DFT results

Within r2SCAN meta-GGA, Cu₃AuF₈ [P1̄] is found to have an energy above hull of 63 meV/atom, a cohesive energy of 3.42 eV/atom, a density of 5.58 g/cm³ and a formation energy with spin-orbit coupling of -1.579 eV/atom.